First-principles data

r²SCAN+U predicts that a (100) slab of CaMoSiO5 (C2/c) (O-terminated, with O and CaMoSiO beneath, from the bulk band edges) has a conduction band minimum below the vacuum level of 4.37 eV. HSE06 hybrid DFT predicts that a (110) slab of AlN (Fm-3m) (AlN-terminated, with AlN beneath, from the bulk band edges) has a conduction band minimum below the vacuum level of -0.22 eV. Measurements on AlN (wurtzite, P63mc) find a surface electron affinity of 1.9 eV (298 K).